Calculated properties

Task: estimate the r²SCAN with spin–orbit coupling result for positive charge carriers (holes) in Al₂ScCON (R3̄m, #166) (remark: The undoped crystal's own electrons and holes change the coefficient by 10 μV/K or more up to 10¹⁹ per cm³ at 600 K and up to 10²⁰ at 900 K, and the second set's often at heavier doping and lower temperature too. Those values hang on the gap, and on giving electrons and holes the same relaxation time. r2SCAN usually makes a gap too narrow. HSE06 gives these bands a gap of 1.08 eV).
Answer: highest power factor normalised by the relaxation time at 300 K 8.0 ×10¹⁰ W/(m K² s), highest power factor normalised by the relaxation time at 600 K 15 ×10¹⁰ W/(m K² s) and highest power factor normalised by the relaxation time at 900 K 21 ×10¹⁰ W/(m K² s)

Q: What does HSE06 with spin–orbit coupling give for electrons in the conduction band of In₂BaO₄ (Pnma, #62)?
A: The highest power factor normalised by the relaxation time at 300 K is 2.2 ×10¹⁰ W/(m K² s), the highest power factor normalised by the relaxation time at 600 K is 6.2 ×10¹⁰ W/(m K² s) and the highest power factor normalised by the relaxation time at 900 K is 12 ×10¹⁰ W/(m K² s).

Q: What does HSE06 with spin–orbit coupling give for electrons in the conduction band of Y₅La₁₁O₂₄ (C2, #5)?
A: The highest power factor normalised by the relaxation time at 300 K is 3.1 ×10¹⁰ W/(m K² s), the highest power factor normalised by the relaxation time at 600 K is 8.3 ×10¹⁰ W/(m K² s) and the highest power factor normalised by the relaxation time at 900 K is 14 ×10¹⁰ W/(m K² s).

Task: estimate the HSE06 with spin–orbit coupling result for positive charge carriers (holes) in MgBaS₂ (Pmmn, #59).
Answer: highest power factor normalised by the relaxation time at 300 K 22 ×10¹⁰ W/(m K² s), highest power factor normalised by the relaxation time at 600 K 52 ×10¹⁰ W/(m K² s) and highest power factor normalised by the relaxation time at 900 K 71 ×10¹⁰ W/(m K² s)

Q: What does r²SCAN with spin–orbit coupling give for holes in K2TiSi6O15 (P-1) (remark: The holes are so heavy that they may hop rather than move in bands, which the calculation assumes)?
A: The highest power factor normalised by the relaxation time at 300 K is 8.7 ×10¹⁰ W/(m K² s), the highest power factor normalised by the relaxation time at 600 K is 9.6 ×10¹⁰ W/(m K² s) and the highest power factor normalised by the relaxation time at 900 K is 9.5 ×10¹⁰ W/(m K² s).

Task: estimate the r²SCAN with spin–orbit coupling result for electrons in the conduction band of Bi₂S₃ (C2/m, #12) (remark: The undoped crystal's own electrons and holes change the coefficient by 10 μV/K or more up to 10¹⁸ per cm³ at 600 K and up to 10¹⁹ at 900 K, and the second set's often at heavier doping and lower temperature too. Those values hang on the gap, and on giving electrons and holes the same relaxation time. r2SCAN usually makes a gap too narrow. HSE06 gives these bands a gap of 0.62 eV).
Answer: highest power factor normalised by the relaxation time at 300 K 2.8 ×10¹⁰ W/(m K² s), highest power factor normalised by the relaxation time at 600 K 7.8 ×10¹⁰ W/(m K² s) and highest power factor normalised by the relaxation time at 900 K 13 ×10¹⁰ W/(m K² s)

Q: What does HSE06 with spin–orbit coupling give for holes in CaGaB3O7 (Cmme)?
A: The highest power factor normalised by the relaxation time at 300 K is 21 ×10¹⁰ W/(m K² s), the highest power factor normalised by the relaxation time at 600 K is 34 ×10¹⁰ W/(m K² s) and the highest power factor normalised by the relaxation time at 900 K is 37 ×10¹⁰ W/(m K² s).

Task: estimate the r²SCAN with spin–orbit coupling result for electrons in Ca2Ag3AsO6 (C2/m).
Answer: highest power factor normalised by the relaxation time at 300 K 3.4 ×10¹⁰ W/(m K² s), highest power factor normalised by the relaxation time at 600 K 9.3 ×10¹⁰ W/(m K² s) and highest power factor normalised by the relaxation time at 900 K 17 ×10¹⁰ W/(m K² s)

Task: estimate the HSE06 with spin–orbit coupling result for electrons in the conduction band of GeSe₂O₆ (P2₁/c, #14).
Answer: highest power factor normalised by the relaxation time at 300 K 4.4 ×10¹⁰ W/(m K² s), highest power factor normalised by the relaxation time at 600 K 12 ×10¹⁰ W/(m K² s) and highest power factor normalised by the relaxation time at 900 K 22 ×10¹⁰ W/(m K² s)

Task: estimate the r²SCAN with spin–orbit coupling result for positive charge carriers (holes) in Zn₃CdO₄ (P3m1, #156) (remark: The undoped crystal's own electrons and holes change the coefficient by 10 μV/K or more up to 10¹⁸ per cm³ at 600 K and up to 10¹⁹ at 900 K, and the second set's often at heavier doping and lower temperature too. Those values, of which some even have their sign reversed, hang on the gap, and on giving electrons and holes the same relaxation time. r2SCAN usually makes a gap too narrow. HSE06 gives these bands a gap of 1.70 eV).
Answer: highest power factor normalised by the relaxation time at 300 K 9.7 ×10¹⁰ W/(m K² s), highest power factor normalised by the relaxation time at 600 K 19 ×10¹⁰ W/(m K² s) and highest power factor normalised by the relaxation time at 900 K 33 ×10¹⁰ W/(m K² s)

Q: What does HSE06 with spin–orbit coupling give for electrons in the conduction band of InAs₃O₉ (Cc, #9)?
A: The highest power factor normalised by the relaxation time at 300 K is 2.8 ×10¹⁰ W/(m K² s), the highest power factor normalised by the relaxation time at 600 K is 7.8 ×10¹⁰ W/(m K² s) and the highest power factor normalised by the relaxation time at 900 K is 14 ×10¹⁰ W/(m K² s).

Q: What does HSE give for holes in beta-La2WO6 (P212121) (remark: The holes are so heavy that they may hop rather than move in bands, which the calculation assumes)?
A: The highest power factor normalised by the relaxation time at 300 K is 5.9 ×10¹⁰ W/(m K² s), the highest power factor normalised by the relaxation time at 600 K is 6.1 ×10¹⁰ W/(m K² s) and the highest power factor normalised by the relaxation time at 900 K is 6.5 ×10¹⁰ W/(m K² s).

Q: What does r²SCAN with spin–orbit coupling give for electrons in the conduction band of ThAs₂ (Pnma, #62) (remark: The undoped crystal's own electrons and holes change the coefficient by 10 μV/K or more up to 10²⁰ per cm³ at 300 K, up to 10²⁰ at 600 K and up to 10²⁰ at 900 K, and the second set's often at heavier doping and lower temperature too. Those values, of which some even have their sign reversed, hang on the overlap, and on giving electrons and holes the same relaxation time. r2SCAN can close a real gap. HSE06 gives these bands no gap)?
A: The highest power factor normalised by the relaxation time at 300 K is 4.7 ×10¹⁰ W/(m K² s), the highest power factor normalised by the relaxation time at 600 K is 13 ×10¹⁰ W/(m K² s) and the highest power factor normalised by the relaxation time at 900 K is 20 ×10¹⁰ W/(m K² s).

Q: What does HSE give for holes in TlTbS2 (R-3m)?
A: The highest power factor normalised by the relaxation time at 300 K is 2.8 ×10¹⁰ W/(m K² s), the highest power factor normalised by the relaxation time at 600 K is 7.5 ×10¹⁰ W/(m K² s) and the highest power factor normalised by the relaxation time at 900 K is 14 ×10¹⁰ W/(m K² s).

Task: estimate the r²SCAN with spin–orbit coupling result for electrons in the conduction band of stannite CdCu₂GeTe₄ (remark: The undoped crystal's own electrons and holes change the coefficient by 10 μV/K or more up to 10¹⁹ per cm³ at 300 K, up to 10¹⁹ at 600 K and up to 10²⁰ at 900 K, and the second set's often at heavier doping and lower temperature too. Those values hang on the gap, and on giving electrons and holes the same relaxation time. r2SCAN usually makes a gap too narrow. HSE06 gives these bands a gap of 0.48 eV).
Answer: peak relaxation-time-normalized power factor at 300 K with S at least 100 μV K⁻¹ in absolute value 3.6 ×10¹⁰ W/(m K² s) and peak relaxation-time-normalized power factor at 600 K with S at least 100 μV K⁻¹ in absolute value 9.8 ×10¹⁰ W/(m K² s)

Q: What does HSE06 with spin–orbit coupling give for electrons in the conduction band of Nb₂ZnBa₃O₉ (P3̄m1, #164)?
A: The highest power factor normalised by the relaxation time at 300 K is 21 ×10¹⁰ W/(m K² s), the highest power factor normalised by the relaxation time at 600 K is 48 ×10¹⁰ W/(m K² s) and the highest power factor normalised by the relaxation time at 900 K is 68 ×10¹⁰ W/(m K² s).